Co$_2$Sn$_2$Ge [Pmma, orthorhombic]
functional: PET-MAD, harmonic, on a structure that the potential relaxed and DFT didn't
lowest optical phonon at Γ (negative if imaginary) by a learned potential: 54 cm⁻¹
highest phonon at Γ without the LO shift by a learned potential: 327 cm⁻¹
lowest phonon among the waves that double the cell (negative if imaginary) by a learned potential: 24 cm⁻¹
most imaginary phonon (negative, or 0 if there is none) by a learned potential: 0 cm⁻¹
top of the phonon spectrum by a learned potential: 355 cm⁻¹
mean phonon frequency by a learned potential: 164 cm⁻¹

TaW2N5 [Pbca]
functional: PET-MAD, harmonic, on a structure that the potential relaxed and DFT didn't
lowest optical phonon at Γ (negative if imaginary) by a learned potential: 28 cm⁻¹
highest phonon at Γ without the LO shift by a learned potential: 1089 cm⁻¹
lowest phonon among the waves that double the cell (negative if imaginary) by a learned potential: 17 cm⁻¹
most imaginary phonon (negative, or 0 if there is none) by a learned potential: 0 cm⁻¹
top of the phonon spectrum by a learned potential: 1089 cm⁻¹
mean phonon frequency by a learned potential: 446 cm⁻¹